When C₁₆H₁₃BrOS (Cc, no. 9) is calculated with r2SCAN + spin-orbit coupling, the r²SCAN energy gap with spin-orbit interaction is 1.87 eV.

When LaDyO3 (Pnma) is calculated with r²SCAN (remark: 4f moments left out), the net magnetization is 0.00 μB per atom.